1. IrO2 [P42/mnm]: HISS unit cell volume (Z = 2) 61.91 Å³
2. tetradymite-type Sb2Te2Se [R-3m]: optB88-vdW unit cell volume (hexagonal axes) 475.8 Å³, number of formula units Z 3, volume per atom 31.72 Å³
3. YbPa₃O₈ [Pm3̄m, #221]: r2SCAN unit cell volume (Z = 1) 157.6 Å³
4. TiHfGe₂Si₂ [C2, #5]: PBE unit cell volume 194.0 Å³, number of formula units Z 2
5. Ce₃GeO₈ [I4̄2m, #121]: r2SCAN unit cell volume 313.4 Å³, number of atoms in the cell 24
6. Cs3AuO [P63/mmc]: PBEsol unit cell volume (Z = 2) 360.6 Å³, volume per atom 36.06 Å³
7. SrIn2Sn2 [I4/mmm]: r2SCAN unit cell volume 306.0 Å³, number of formula units Z 2
8. MoFeB₂ [Pnma, #62]: PET-OMat-S (machine-learned potential) unit cell volume (Z = 4) 147.5 Å³
9. Ag₄Au₂TaNbS₈ [P4̄m2, #115]: HSE06 unit cell volume 449.4 Å³, number of formula units Z 1
10. AuSnAs [C2, #5]: r2SCAN unit cell volume 302.3 Å³, number of formula units Z 4
11. Ba₂STe [P4/mmm, #123]: PBEsol+D3(BJ) unit cell volume 143.9 Å³, number of atoms in the cell 4
12. ZrTiS₂Se₂ [P3m1, #156]: MACE-MPA-0+D3(BJ) (machine-learned potential) unit cell volume 129.5 Å³, number of atoms in the cell 6
13. CuPtSe4 [P2/m]: r2SCAN unit cell volume (6 atoms) 124.9 Å³
14. PdIn₂ [Fm3̄m, #225]: TM unit cell volume 257.3 Å³, number of formula units Z 4, volume per atom 21.44 Å³
15. Ti₃Mo₂Pt [P4/mmm, #123]: PBEsol unit cell volume 91.71 Å³, number of formula units Z 1
16. cubic GeTe [Fm3̄m, #225]: PBEsol unit cell volume 213.0 Å³, number of formula units Z 4
17. FeGa [P6/mmm, #191]: LDA unit cell volume (6 atoms) 82.28 Å³, volume per atom 13.71 Å³
18. ThBeAsN [R3̄m, #166]: HSE06+D3 unit cell volume (hexagonal axes) 403.7 Å³, number of formula units Z 6
19. MgSe2 [Pnnm]: WC unit cell volume (6 atoms) 140.9 Å³, volume per atom 23.49 Å³
20. VMnGa [I4mm, #107]: optB88-vdW unit cell volume 76.30 Å³, number of atoms in the cell 6, volume per atom 12.72 Å³
21. Hf2ZrS4Se2 [C2/m]: PBE+D3(BJ) unit cell volume (18 atoms) 405.9 Å³
22. BaAg₂Al₂ [P4/nmm, #129]: PBEsol unit cell volume 228.3 Å³, number of atoms in the cell 10
23. HfZr₂CN₂ [Cmcm, #63]: PBE unit cell volume 295.0 Å³, number of formula units Z 4
24. Tl2CdZnF6 [P4/mmm]: r2SCAN unit cell volume 156.3 Å³, number of formula units Z 1
25. BaCa2Pb3S6 [C2/m]: PBEsol unit cell volume 617.6 Å³, number of formula units Z 2
26. C₂₆H₁₂Cl₄GaS₁₄ [P2₁/m, #11]: r2SCAN+D3(BJ) unit cell volume 1742 Å³, number of formula units Z 2
27. Ba3Sr(O2)4 [Cmmm]: r2SCAN+rVV10 unit cell volume 376.6 Å³, number of formula units Z 2, volume per atom 15.69 Å³
28. BaZn2Bi2 [P-3m1]: r2SCAN unit cell volume (Z = 1) 156.0 Å³, volume per atom 31.19 Å³
29. C₃H₁₂Ga₂N₂Se₇ [P2₁, #4]: r2SCAN+rVV10 unit cell volume (Z = 2) 750.4 Å³, volume per atom 14.43 Å³
30. B2 TiRu: PBEsol unit cell volume (Z = 1) 28.22 Å³
31. Ta₃₅AgTe₅Se₅ [P2, #3]: r2SCAN+rVV10 unit cell volume 916.8 Å³, number of atoms in the cell 46
32. Ti₂B [R3̄m, #166]: r2SCAN unit cell volume (hexagonal axes) 128.2 Å³, number of atoms in the cell 9